First-principles data

Compound	Symmetry	Case	Functional	Remark	Result
B2 ZrRu	-	electrons in the conduction band	r2SCAN + spin-orbit coupling	The undoped crystal's own electrons and holes change the coefficient by 10 μV/K or more up to 10²¹ per cm³ at 300 K, up to 10²¹ at 600 K and up to 10²¹ at 900 K, and the second set's often at heavier doping and lower temperature too. Those values, of which some even have their sign reversed, hang on the overlap, and on giving electrons and holes the same relaxation time. HSE06 gives these bands no gap	Seebeck coefficient at 300 K (doping 1e+18 per cm³) 4 μV/K; Seebeck coefficient at 300 K (doping 1e+19 per cm³) 4 μV/K; Seebeck coefficient at 300 K (doping 1e+20 per cm³) 4 μV/K; Seebeck coefficient at 300 K (doping 1e+21 per cm³) 3 μV/K
lithium barium phosphate	No. 159	p-type transport	HSE06 + spin-orbit coupling	-	Seebeck coefficient at 300 K (doping 1e+18 per cm³) 663 μV/K; Seebeck coefficient at 300 K (doping 1e+19 per cm³) 466 μV/K; Seebeck coefficient at 300 K (doping 1e+20 per cm³) 276 μV/K; Seebeck coefficient at 300 K (doping 1e+21 per cm³) 123 μV/K
yttrium zinc platinum oxide Y2ZnPtO6	No. 14	p-type transport	HSE06 + spin-orbit coupling	-	Seebeck coefficient at 300 K (doping 1e+18 per cm³) 608 μV/K; Seebeck coefficient at 300 K (doping 1e+19 per cm³) 411 μV/K; Seebeck coefficient at 300 K (doping 1e+20 per cm³) 226 μV/K; Seebeck coefficient at 300 K (doping 1e+21 per cm³) 84 μV/K
ThOS	P4/nmm	electrons	r2SCAN + spin-orbit coupling	-	Seebeck coefficient at 300 K (doping 1e+18 per cm³) -414 μV/K; Seebeck coefficient at 300 K (doping 1e+19 per cm³) -222 μV/K; Seebeck coefficient at 300 K (doping 1e+20 per cm³) -73 μV/K
yttrium zirconium oxide Y2ZrO5	No. 62	p-type transport	r2SCAN + spin-orbit coupling	-	Seebeck coefficient at 300 K (doping 1e+18 per cm³) 545 μV/K; Seebeck coefficient at 300 K (doping 1e+19 per cm³) 350 μV/K; Seebeck coefficient at 300 K (doping 1e+20 per cm³) 182 μV/K; Seebeck coefficient at 300 K (doping 1e+21 per cm³) 87 μV/K
lithium pyrosilicate	No. 113	p-type transport	r2SCAN + spin-orbit coupling	The holes are so heavy that they may hop rather than move in bands, which the calculation assumes	Seebeck coefficient at 300 K (doping 1e+18 per cm³) 787 μV/K; Seebeck coefficient at 300 K (doping 1e+19 per cm³) 589 μV/K; Seebeck coefficient at 300 K (doping 1e+20 per cm³) 391 μV/K; Seebeck coefficient at 300 K (doping 1e+21 per cm³) 196 μV/K
BaAu2SnSe3S	No. 1	p-type transport	r2SCAN + spin-orbit coupling	The undoped crystal's own electrons and holes change the coefficient by 10 μV/K or more up to 10¹⁸ per cm³ at 900 K, and the second set's often at heavier doping and lower temperature too. Those values hang on the gap, and on giving electrons and holes the same relaxation time. r2SCAN usually makes a gap too narrow. HSE06 gives these bands a gap of 1.29 eV	Seebeck coefficient at 300 K (doping 1e+18 per cm³) 444 μV/K; Seebeck coefficient at 300 K (doping 1e+19 per cm³) 250 μV/K; Seebeck coefficient at 300 K (doping 1e+20 per cm³) 87 μV/K; Seebeck coefficient at 300 K (doping 1e+21 per cm³) 17 μV/K
rubidium fluosilicate	No. 225	electrons in the conduction band	HSE06 + spin-orbit coupling	-	Seebeck coefficient at 300 K (doping 1e+18 per cm³) -413 μV/K; Seebeck coefficient at 300 K (doping 1e+19 per cm³) -221 μV/K; Seebeck coefficient at 300 K (doping 1e+20 per cm³) -72 μV/K